* Na2LiCrF7 (Ima2, no. 46): PBE+U unit cell volume (44 atoms) 568.9 Å³
* MgZn3Se4 (C2/m): optPBE-vdW unit cell volume (16 atoms) 330.6 Å³
* calcite-type strontium carbonate: r2SCAN unit cell volume (hexagonal axes, Z = 6) 434.0 Å³, volume per atom 14.47 Å³
* ordered Sr0.5Ca0.5Te (R-3m, no. 166): PBEsol unit cell volume (hexagonal axes, 12 atoms) 403.8 Å³
* MgZrO3 (R3c): rigid-ion Morse (force field) unit cell volume (hexagonal axes, 30 atoms) 352.1 Å³
* strontium superoxide (C2/c, no. 15): MACE-MPA-0 (machine-learned potential) (remark: doubtful: it relaxed to a cell whose proportions differ from the given one's by over 8%) unit cell volume (Z = 4) 259.7 Å³
* Ca2CuO2Cl (R-3m, no. 166): r2SCAN unit cell volume (hexagonal axes, 18 atoms) 324.5 Å³
* BaIn2 (P6/mmm, no. 191): r2SCAN unit cell volume (Z = 1) 108.9 Å³